First-principles data

r2SCAN run on CaCu2Si (space group Pnma, no. 62), (110) face finished: r²SCAN adsorption energy E_ads of molecularly adsorbed H2O = -0.97 eV